[HSE06] MgHg3ZnTe5 (R3m), +1.2% uniaxial strain along [11-20]: theoretical minimum direct band gap = 0.496 eV
[r²SCAN+rVV10] BaAs2Te2Se6 (P-1): EFG V_zz (Ba) = -1.53 ×10²¹ V/m², EFG asymmetry (Ba) = 0.73, Ba quadrupolar coupling magnitude = 8.74 MHz, highest NQR transition frequency for Ba = 4.74 MHz, EFG V_zz (As) = -12.6 ×10²¹ V/m², EFG asymmetry (As) = 0.54
[LDA] TiIn₂Te₃ (#11): mean density of states in a window of roughly ±0.4 eV centred on E_F = 0.569 states/eV per atom
[HISS+SOC] Mg₄RbSb₃ (#123), 2 GPa: theoretical energy band gap = 1.21 eV
[r²SCAN] GaPdHf₂ (#38): CIELAB lightness = 77, a* value = -1, b* = 9, chroma C* = 9
[HSE06] Ta₂K₃AsSe₁₁ (#9): theoretical energy band gap = 2.06 eV
[r²SCAN+U] PdNiMgO₄ (#74), temp. 600 K: median mean free path (MFP) of heat-conducting phonons = 83 nm, median phonon group velocity (heat-carrying modes) = 3.6 km s⁻¹, median τ_ph (heat carriers) = 19 ps
[SevenNet-l3i5 (machine-learned potential)] AlZnRhIr (#216), -2.4% biaxial strain parallel to (110), zero out-of-plane strain: minimum optical phonon frequency ω_min at the Γ point (imaginary modes negative) = 164.1 cm-1
[r²SCAN] AuPtGe₃ (#12): average Bader volume of Pt = 21.6 Å³, average Bader volume of Au = 23.0 Å³, average Bader volume of Ge = 17.1 Å³
[r²SCAN] BaLi₂SiO₄ (#185): ferroelectric switching barrier (upper bound) = 240 meV per atom, upper bound to the double-well depth of the polar distortion = 240 meV per atom, upper bound on the ideal switching field = 118 MV/cm, total-energy difference E(nonpolar reference) − E(polar) = 240 meV per atom
[r²SCAN] Ta₇LaO₁₉ (#188): heat of formation = -3.21 eV/atom
[r²SCAN+rVV10] BiSnBa₂Sb (#59): electronic density of states N(E_F) with SO coupling = 0.41 per eV per atom
[r²SCAN+rVV10] NpGe₂F₈ (#12): Np local moment = 2.53 Bohr magnetons
[r²SCAN] Ge₃N₂O₃ (#63) (remark: without LO-TO splitting): highest optical phonon frequency at Γ = 894 cm-1
[r²SCAN] Ru₂MnHf (#123): heat of formation = -0.48 eV/atom
[r²SCAN] TlPTeO₅ (#2): Te 5s orbital occupancy per atom = 1.5, centre of gravity of the occupied Te 5s states with respect to the top of the valence band = -8.53 eV, Te 5p orbital occupancy per atom = 1.9, centre of gravity of the occupied Te 5p states with respect to the top of the valence band = -4.86 eV, O 2p orbital occupancy per atom = 5.0, centre of gravity of the occupied O 2p states with respect to the top of the valence band = -3.11 eV